Formula; Symmetry; System; Functional; Remark; Result; experiment
B2 SrO; -; CB electrons; HSE06 + spin-orbit coupling; -; "Seebeck coefficient at 600 K (doping 1e+18 per cm³) -594 μV/K; Seebeck coefficient at 600 K (doping 1e+19 per cm³) -396 μV/K; Seebeck coefficient at 600 K (doping 1e+20 per cm³) -206 μV/K; Seebeck coefficient at 600 K (doping 1e+21 per cm³) -65 μV/K"; -
Y-In-Sn compound Y₂InSn₃; #65; -; r2SCAN; -; theoretical band gap 0.00 eV; -
yttrium tantalum nitride YTaN₂; #156; P3m1 configuration, 25% heteroatomic pairs; PBEsol; -; "density of states within about 0.4 eV of the Fermi level 0.262 states/eV per atom; energy relative to the P63/mmc order 195.4 meV/atom"; -
RbAgI2; Cmcm; -; r2SCAN+rVV10; -; mean electron mass 0.32 electron masses; -
GaAl2PAs2; I-4m2; -; r2SCAN+D3(BJ); -; hole mass (harmonic mean over directions) 0.271 m_e; -
CsSbO₂; #15; -; r2SCAN; -; "energy above hull 0.0 meV/atom; cohesive energy 3.86 eV/atom; density 4.94 g/cm³; formation energy with spin-orbit coupling -1.627 eV/atom"; -
AlAgSeS; #9; substitutional nickel on the aluminum site; r2SCAN with HSE06 band edges; further charges may be stable; emission width at 300 K (electron capture at charge 0) 0.27 eV; -
lithium ruthenium oxide LiRuO₂; #58; (301) surface, terminated by a half layer of LiRuO₂, with LiRuO₂ beneath; r2SCAN; -; "outer atoms move out from slab middle (O) -0.17 Å; outer atoms move out from slab middle (Li) 0.23 Å; outer atoms move out from slab middle (Ru) -0.62 Å"; -
La-Ga compound La₅Ga₃; #140; -; r2SCAN; -; "nearest neighbours (Ga–Ga) 3.16 Å; nearest neighbours (La–Ga) 3.16 Å; nearest neighbours (La–La) 3.16 Å"; -
VPbOF₅; #57; -; r2SCAN; -; "electron density of states mass 21 m_e; effective density of conduction states at 300 K 2.4e+21 per cm³; distance to the next conduction band 0.00 eV; hole mass 1.0 m_e; hole density of states mass 2.0 m_e; effective density of valence states at 300 K 7e+19 per cm³"; -
HoTiGe; P4/nmm; neutral Ti vacancy, Ti-rich; r2SCAN; -; "unrelaxed formation energy 2.61 eV; change of net moment without 4f moments 0.8 μB"; -
half-Heusler SnCoNb; -; -; r2SCAN; -; "density 8.62 g/cm³; energy above competing phases -157 meV/atom; cohesive energy 5.11 eV/atom"; density = 8.51 g/cm³ (half-Heusler, polycrystal, 99.86% dense, spark plasma sintered, Archimedes)
strontium copper indium germanide Sr₂Cu₃InGe₄; #115; -; r2SCAN; -; volume 19.8 Å³ per atom; -
RuCo2Ni2; R-3m; +1.6% biaxial strain in the (0001) plane; HISS; -; "density of states within about 0.2 eV of the Fermi level 0.410 states/eV per atom; spin polarisation near the Fermi level -40.05 %; largest spin moment on one atom 1.870 μB"; -
Hf-Mn-Co compound Hf₂MnCo₂; #71; -; r2SCAN; -; "electrons per atom (filled shells, Hf 5d) 3.1; band centre from the Fermi level (filled shells, Hf 5d) -2.39 eV; electrons per atom (filled shells, Mn 3d) 5.6; band centre from the Fermi level (filled shells, Mn 3d) -2.70 eV; electrons per atom (filled shells, Co 3d) 7.9; band centre from the Fermi level (filled shells, Co 3d) -2.04 eV"; -
barium copper bismuth antimonide BaCu₂BiSb; #129; -; r2SCAN+rVV10; -; "quadrupole coupling size (Bi) 666 MHz; highest NQR line (Bi) 111 MHz; field gradient Vzz (Sb) 1.55 ×10²¹ V/m²; field gradient's asymmetry (Sb) 0.00; quadrupole coupling size (Sb) 20.4 MHz; highest NQR line (Sb) 6.11 MHz"; -
Ca-Ag-Al compound Ca₂Ag₂Al; #71; -; r2SCAN; -; "interband ε2 (3 eV) 3.0; interband ε2 (5 eV) 4.8"; -
barium gallium aluminum silicide Ba₃GaAlSi₂; #44; -; r2SCAN; -; "states at the Fermi level per eV per atom of its element (Ba 5d) 0.52; states at the Fermi level per eV per atom of its element (Ga 4s) 0.028; states at the Fermi level per eV per atom of its element (Ga 4p) 0.25; states at the Fermi level per eV per atom of its element (Al 3p) 0.23; states at the Fermi level per eV per atom of its element (Si 3p) 0.15"; -
PbZrO₃/BaHf₀.₇₅Sn₀.₂₅O₃ heterojunction on a (001) BaHf₀.₇₅Sn₀.₂₅O₃ substrate; -; -; a dielectric-dependent hybrid + spin-orbit coupling; this method failed a lab check: barrier for electrons; electron barrier from the first layer into the second 1.67 eV; -
magnesium tantalum oxide Mg₂TaO₄; #8; -; r2SCAN; -; energy of formation -2.91 eV per atom; -
Mg-Pt-Ag compound Mg₄Pt₃Ag; #166; -; r2SCAN; -; "absorption of a small sphere in water (400 to 700 nm) 21 μm²/μm³; absorption of a small sphere in water (700 to 1350 nm) 2.8 μm²/μm³"; -
Cs3H2F; P-3m1; neutral Cs vacancy (next to 6 H), 24-atom cell; HSE06; -; "theoretical widest gap near the Fermi level 3.626 eV; theoretical gap between filled and empty levels 0.000 eV; net spin moment of the cell 1 μB; largest spin moment on one atom 0.065 μB"; -
Pb₂O₂H₂BrCl; #8; -; r2SCAN; -; "electron density of states mass 0.78 m_e; effective density of conduction states at 300 K 1.7e+19 per cm³; distance to the next conduction band 0.38 eV; hole mass 1.2 m_e; hole density of states mass 4.5 m_e; effective density of valence states at 300 K 2.4e+20 per cm³"; -
AlBeY₂BO₇; #4; -; r2SCAN + spin-orbit coupling; -; "valence spin splitting 17 meV; valence spin splitting coefficient α 0.14 eV Å; conduction spin splitting 0.00 meV"; -
pyrite-type CuS₂(100)/rhombohedral In₆WO₁₂(112̄0); -; -; r2SCAN+rVV10; -; "shortest distance across 2.09 Å; interface dipole -0.14 eV"; -
Sr-Cu-Ag compound Sr₆CuAg₃; #11; -; r2SCAN; -; states at the Fermi level 0.77 per eV per atom; -
Ba5H(BO3)3; C2221; -; r2SCAN; -; "mean Bader basin volume (Ba) 25.0 Å³; mean Bader basin volume (H) 17.8 Å³; mean Bader basin volume (B) 1.8 Å³; mean Bader basin volume (O) 16.6 Å³"; -
Sr-In compound SrIn; #63; -; r2SCAN; -; volume 35.2 Å³ per atom; -
MoO3; P6/mmm; -; r2SCAN; -; bulk modulus 176 GPa; -
europium ytterbium nitride Eu₂YbN₂; #164; -; r2SCAN+rVV10; -; net moment 2.75 μB per atom; -
Li-Pt compound Li₂Pt; #191; (112̄0) surface, terminated by a half layer of Li₂Pt, with Li₂Pt beneath; r2SCAN; -; tensile surface stress averaged over directions 0.5 N/m; -
Ti-Co-Sn compound TiCo₂Sn₂; #59; -; r2SCAN; -; "electrons per atom (filled shells, Ti 3d) 2.9; band centre from the Fermi level (filled shells, Ti 3d) -2.09 eV; electrons per atom (filled shells, Co 3d) 8.0; band centre from the Fermi level (filled shells, Co 3d) -1.93 eV; electrons per atom (filled shells, Sn 5s) 1.4; band centre from the Fermi level (filled shells, Sn 5s) -8.14 eV"; -